r2SCAN+rVV10 run on Ba2 Cl1 P7 (space group P2_1/m) finished: elastic tensor component C11 = 53.7 GPa, elastic tensor component C12 = 22.0 GPa, elastic tensor component C13 = 26.3 GPa, elastic tensor component C22 = 54.3 GPa, elastic tensor component C23 = 19.4 GPa, elastic tensor component C33 = 62.7 GPa
r2SCAN+rVV10 run on C4H9B5La2O15 (space group Cc) finished: elastic tensor component C44 = 25.2 GPa, elastic tensor component C55 = 44.9 GPa, elastic tensor component C66 = 18.2 GPa, elastic tensor component C15 = 1.6 GPa, elastic tensor component C25 = 6.7 GPa, elastic tensor component C35 = -5.0 GPa
DFT-r2SCAN run on Ag5 Mg1 Sc6 (space group Immm) finished: elastic tensor component C11 = 138 GPa, elastic tensor component C12 = 66.3 GPa, elastic tensor component C13 = 39.8 GPa, elastic tensor component C22 = 106 GPa, elastic tensor component C23 = 68.1 GPa, elastic tensor component C33 = 135 GPa
DFT-r2SCAN run on Cu1 Pr1 Si1 (space group P6_3/mmc) finished: elastic tensor component C11 = 179 GPa, elastic tensor component C12 = 47.5 GPa, elastic tensor component C13 = 68.9 GPa, elastic tensor component C33 = 114 GPa, elastic tensor component C44 = 53.4 GPa